DFT results

Within r²SCAN, Sn3VLa (space group P63/mmc, no. 194) is found to have an energy above hull of 33 meV/atom, a cohesive energy of 4.14 eV/atom, a states at Fermi level of 0.06 per eV per atom, an unenhanced Sommerfeld coefficient of 0.75 mJ/(mol K²), a density of 7.25 g/cm³ and a formation energy with spin-orbit coupling of -0.468 eV/atom.

Within r²SCAN, Zn2Rh3V (space group Cmmm, no. 65) is found to have an energy above hull of 0.0 meV/atom, a cohesive energy of 4.52 eV/atom, a states at Fermi level of 0.39 per eV per atom, an unenhanced Sommerfeld coefficient of 5.52 mJ/(mol K²) and a density of 10.16 g/cm³.

Within r²SCAN, Ir4LaGe6 (space group I-42m, no. 121) is found to have an energy above hull of 32 meV/atom, a cohesive energy of 5.60 eV/atom, a states at Fermi level of 0.20 per eV per atom, an unenhanced Sommerfeld coefficient of 5.3 mJ/(mol K²), a density of 11.15 g/cm³ and a formation energy with spin-orbit coupling of -0.516 eV/atom.

Within r²SCAN, TaNbAu2 (space group Pmma) is found to have an energy above hull of 50 meV/atom, a cohesive energy of 5.43 eV/atom, a states at Fermi level of 0.65 per eV per atom, an unenhanced Sommerfeld coefficient of 6.12 mJ/(mol K²), a density of 15.71 g/cm³ and a formation energy with spin-orbit coupling of -0.141 eV/atom.

Within r²SCAN, ZrPd8In2 (space group C2/m) is found to have an energy above hull of 86 meV/atom, a cohesive energy of 4.52 eV/atom, a states at Fermi level of 0.45 per eV per atom, an unenhanced Sommerfeld coefficient of 11.7 mJ/(mol K²) and a density of 10.89 g/cm³.

Within r2SCAN+rVV10, Sr2Ni (space group C2/m) is found to have an energy above hull of 34 meV/atom, a cohesive energy of 2.91 eV/atom, a states at Fermi level of 0.57 per eV per atom, an unenhanced Sommerfeld coefficient of 4.02 mJ/(mol K²) and a density of 3.54 g/cm³.

Within r²SCAN, Pd6MnTa (space group P4/mmm, no. 123) is found to have an energy above hull of 0.0 meV/atom, a cohesive energy of 4.95 eV/atom, a states at Fermi level of 0.25 per eV per atom, an unenhanced Sommerfeld coefficient of 4.64 mJ/(mol K²), a density of 12.05 g/cm³ and a formation energy with spin-orbit coupling of -0.480 eV/atom.

Within r2SCAN+rVV10, Bi2La2Sr (space group P4/mbm, no. 127) is found to have an energy above hull of 47 meV/atom, a cohesive energy of 4.16 eV/atom, a states at Fermi level of 0.29 per eV per atom, an unenhanced Sommerfeld coefficient of 3.35 mJ/(mol K²), a density of 7.37 g/cm³ and a formation energy with spin-orbit coupling of -1.042 eV/atom.

Mg2RuIn (space group Imm2) was studied in r²SCAN, where its energy above hull equals 37 meV/atom, its cohesive energy equals 3.15 eV/atom, its states at Fermi level equals 0.22 per eV per atom, its unenhanced Sommerfeld coefficient equals 2.12 mJ/(mol K²) and its density equals 6.27 g/cm³.

Within r²SCAN, Sc7La (space group Fm-3m, no. 225) is found to have an energy above hull of 101 meV/atom, a cohesive energy of 3.91 eV/atom, a states at Fermi level of 1.44 per eV per atom, an unenhanced Sommerfeld coefficient of 27.20 mJ/(mol K²) and a density of 3.59 g/cm³.

GaYTe2 (space group R-3m, no. 166) was studied in r2SCAN+rVV10, where its energy above hull equals 92 meV/atom, its cohesive energy equals 4.16 eV/atom, its states at Fermi level equals 0.014 per eV per atom, its unenhanced Sommerfeld coefficient equals 0.12 mJ/(mol K²), its density equals 5.60 g/cm³ and its formation energy with spin-orbit coupling equals -1.056 eV/atom.

CaMgAgSn2 (space group I-4m2) was studied in r²SCAN, where its energy above hull equals 25 meV/atom, its cohesive energy equals 3.03 eV/atom, its states at Fermi level equals 0.21 per eV per atom, its unenhanced Sommerfeld coefficient equals 2.45 mJ/(mol K²), its density equals 5.38 g/cm³ and its formation energy with spin-orbit coupling equals -0.395 eV/atom.

Within r²SCAN, LaPO (space group Cmcm, no. 63) is found to have an energy above hull of 17 meV/atom, a cohesive energy of 5.93 eV/atom, a states at Fermi level of 0.17 per eV per atom, an unenhanced Sommerfeld coefficient of 1.17 mJ/(mol K²) and a density of 5.41 g/cm³.

Ga2ZnBa (space group R-3m, no. 166) was studied in r²SCAN, where its energy above hull equals 96 meV/atom, its cohesive energy equals 2.67 eV/atom, its states at Fermi level equals 0.46 per eV per atom, its unenhanced Sommerfeld coefficient equals 4.32 mJ/(mol K²) and its density equals 5.64 g/cm³.

RuMg2La2 (space group I4/mmm, no. 139) was studied in r²SCAN, where its energy above hull equals 96 meV/atom, its cohesive energy equals 3.66 eV/atom, its states at Fermi level equals 0.72 per eV per atom, its unenhanced Sommerfeld coefficient equals 8.45 mJ/(mol K²) and its density equals 5.38 g/cm³.

Pt2AuZn (space group P4/mmm) was studied in r²SCAN, where its energy above hull equals 34 meV/atom, its cohesive energy equals 4.37 eV/atom, its states at Fermi level equals 0.35 per eV per atom, its unenhanced Sommerfeld coefficient equals 3.32 mJ/(mol K²), its density equals 17.76 g/cm³ and its formation energy with spin-orbit coupling equals -0.284 eV/atom.